When tetragonal BaFSe2Y (P4/mmm) is calculated with GGA-PBEsol, the hole effective mass (harmonic mean over directions) is 0.421 m0, the Voigt–Reuss–Hill shear modulus is 33.04 GPa, the aggregate Young's modulus Y (VRH) is 83.83 GPa, the elastic tensor component C11 is 128.5 GPa and the elastic tensor component C12 is 29.73 GPa. When low-temperature argyrodite Cu8GeS6 is calculated with r²SCAN, the density is 5.25 g/cm^3, the energy relative to competing phases is 79 meV per atom and the E_coh is 3.75 eV atom⁻¹. As measured, Cu8GeS6 (Pmn21) has a density of 5.24 g/cm³ (α, experimental density). We ran r²SCAN on orthorhombic TiRhAu intermetallic (Cmcm) and found that its principal component of the electric field gradient at the titanium site is 0.29 ×10²¹ V/m², its magnitude of the Ti quadrupole coupling constant is 1.73 MHz, its highest-frequency Ti NQR line is 0.364 MHz, its principal component of the electric field gradient at the rhodium site is -2.06 ×10²¹ V/m² and its rhodium electric field gradient (EFG) asymmetry parameter is 0.64. We ran r²SCAN+rVV10 on tetragonal cesium potassium magnesium arsenide (CsKMg2As2) (P4mm) and found that its ΔE_hull is 16 meV per atom, its E_coh is 2.75 eV atom⁻¹ and its density is 3.56 g/cm^3. We ran r²SCAN on rhombohedral B3HNSc3 (R-3m) and found that its calculated energy gap is 0.00 eV. We ran r²SCAN on tetragonal CuIO6Sr2 (I4/m) and found that its lightness (L*) is 53, its a* value is -5, its b* value is 35 and its chroma (C*_ab) is 35. When Sc3Ni4 (R-3) is calculated with r²SCAN, the optical dielectric constant (real part, 633 nm) is -3.4 and the imaginary part of the dielectric function at 633 nm is 19. When TlCr2Cl6 (P21/m) is calculated with r²SCAN+U+rVV10, the magnetic moment at the Cr site is 3.14 Bohr magnetons. We ran HSE06 on orthorhombic lithium plutonium oxide (Li2PuO4) (Pnma) and found that its calculated energy gap is 2.20 eV. We ran r²SCAN+rVV10 on orthorhombic La5Sb4Te (Immm) and found that its electronic DOS at the Fermi energy is 0.27 per eV per atom. When trigonal molybdenum chloride (MoCl6) (P-31m) is calculated with DD-r²SCANH, the calculated energy gap is 1.98 eV. When monoclinic iron gallium oxide (FeGaO4) (P2_1/c) (using the RuGaO4 cell parameters) is calculated with r²SCAN, the magnetic moment is 0.51 μB per atom. We ran r²SCAN on rhombohedral Ba2O6PoSr (R-3) and found that its electron DOS mass m_de is 0.63 m0, its effective DOS N_c (T = 300 K) is 1.3e+19 per cm³, its spacing of the two lowest CBs is 3.40 eV, its valence-band hole effective mass is 3.5 m0, its m_dh* is 10 m0 and its N_V (300 K) is 8.4e+20 per cm³. We ran r²SCAN+rVV10 on simmonsite (AlF6LiNa2) and found that its compression modulus is 70 GPa. When Pd3Cu2 (R-3m) (at 8 GPa) is calculated with EAM (force field), the lowest zone-center optical phonon frequency (negative if imaginary) is 54.05 cm-1. When rhombohedral Ba2O6PrSb (R-3) is calculated with r²SCAN, the mean Bader atomic volume of barium is 23.7 Å³, the mean Bader atomic volume of praseodymium is 16.4 Å³, the mean Bader atomic volume of antimony is 8.9 Å³ and the mean Bader atomic volume of oxygen is 14.6 Å³.